trigonal AlAu6La2 (space group P-3m1) by DFT-r2SCAN -> cell volume per atom 21.6 Å³ per atom
TaMoAu (space group Cmmm) by DFT-PBEsol -> cell volume per atom 16.4 Å³ per atom